DFT results

We ran derived from DFT (r2SCAN) on ordered GaAs0.875P0.125 (space group F-43m, no. 216) and found that its starting DFT (r2SCAN) gap for G0W0 is 1.04 eV.
When FeSbO4 (space group Cmmm) (start: r²SCAN) is calculated with DFT (r2SCAN), the starting DFT (r2SCAN) gap for G0W0 is 1.59 eV.